{"formula": "ordered AlSb₀.₅As₀.₅", "sg": "No. 65", "case": "periodic 1/1 multilayer", "xc": "EV93", "harmonic mean of the directional hole effective masses [mₑ]": 0.369, "median energy of optical transitions [eV]": 4.168}
{"formula": "Cd4 Hg1 Mg1 Se4 Te2", "sg": "No. 31", "case": "periodic 2/2 multilayer", "xc": "EV93", "harmonic mean of the directional hole effective masses [mₑ]": 0.271}
{"formula": "Al1 Br1 F1 I1", "sg": "No. 160", "xc": "r²SCAN+D3(BJ)", "remark": "doubtful", "harmonic mean of the directional hole effective masses [mₑ]": 0.502}
{"formula": "Al3 As1 Sb2", "sg": "No. 186", "xc": "DFT-LDA", "harmonic mean of the directional hole effective masses [mₑ]": 0.221, "shear modulus (VRH average) [GPa]": 31.93, "isotropic Young's modulus in the Voigt–Reuss–Hill (VRH) scheme [GPa]": 81.55, "C11 [GPa]": 107.2, "C12 [GPa]": 41.42}
{"formula": "In1 La3 Mn1 S7", "sg": "No. 173", "xc": "r²SCAN+rVV10", "remark": "not the ground state", "harmonic mean of the directional hole effective masses [mₑ]": 2.730, "highest spin moment of any atom [Bohr magnetons]": 4.405}
{"formula": "ScSb2S4Br", "sg": "C2/m", "xc": "GGA-PBEsol", "remark": "doubtful: it relaxed to a cell whose proportions differ from the given one's by over 8%", "harmonic mean of the directional hole effective masses [mₑ]": 0.499, "shear modulus (VRH average) [GPa]": 18.52, "isotropic Young's modulus in the Voigt–Reuss–Hill (VRH) scheme [GPa]": 45.34, "polycrystalline Poisson's ratio ν (Hill average)": 0.224, "longitudinal sound speed in the polycrystalline material [km s⁻¹]": 3.409}
{"formula": "ordered Ga₀.₂Al₀.₈As₀.₈Sb₀.₂", "sg": "No. 119", "xc": "MS-PBEl", "harmonic mean of the directional hole effective masses [mₑ]": 0.229}
{"formula": "Na3WO3F3", "sg": "R3", "xc": "r²SCAN+D3(BJ)-ATM", "remark": "doubtful", "harmonic mean of the directional hole effective masses [mₑ]": 8.854}
{"formula": "Cl5 H1 Si2", "sg": "No. 14", "case": "under an applied pressure of 1.5 GPa", "xc": "r²SCAN+D3(BJ)", "harmonic mean of the directional hole effective masses [mₑ]": 2.349}
{"formula": "ordered K₀.₂₅Na₀.₂₅Li₀.₅BeSb₀.₂₅P₀.₇₅", "sg": "No. 8", "xc": "r²SCAN", "harmonic mean of the directional hole effective masses [mₑ]": 0.327, "shear modulus (VRH average) [GPa]": 28.21, "isotropic Young's modulus in the Voigt–Reuss–Hill (VRH) scheme [GPa]": 70.78, "maximum phonon frequency at Γ (simulation cell) [cm⁻¹]": 671.0, "polycrystalline Poisson's ratio ν (Hill average)": 0.255, "longitudinal sound speed in the polycrystalline material [km s⁻¹]": 5.800}
{"formula": "C₃₀H₁₈", "sg": "No. 15", "case": "under an applied pressure of 6 GPa", "xc": "rVV10", "harmonic mean of the directional hole effective masses [mₑ]": 1.005}
{"formula": "As1 In1 O4", "sg": "No. 63", "xc": "TASK", "harmonic mean of the directional hole effective masses [mₑ]": 1.711}